Simulation summary

crystal	symmetry	functional	result
rhombohedral Sr2LaTaO6	R-3, No. 148	MACE-MPA-0 (machine-learned potential)	unit cell volume (hexagonal axes, Z = 3) 468.4 Å³
cubic LiCr2Te4	Fd-3m, No. 227	GGA-PBE	unit cell volume 1484 Å³; number of atoms in the cell 56
Ni9AgAu2C3	P-3m1	optPBE-vdW	unit cell volume 172.5 Å³; number of formula units Z 1; volume per atom 11.50 Å³
rhombohedral YScN2	R-3m, No. 166	PET-MAD-S 1.6 (machine-learned potential)	unit cell volume (hexagonal axes, Z = 3) 155.9 Å³; volume per atom 13.00 Å³
triclinic Cd2SiGePAs3	P1, No. 1	r²SCAN0	unit cell volume 187.6 Å³; number of formula units Z 1
orthorhombic TiMoSi4	F222, No. 22	GGA-PBE	unit cell volume (Z = 4) 332.6 Å³
orthorhombic ZnBe2MoN4	Pmn21, No. 31	r²SCAN+rVV10	unit cell volume (16 atoms) 157.1 Å³; volume per atom 9.820 Å³
Ni3Fe	Pmmm	r²SCAN	unit cell volume (4 atoms) 43.40 Å³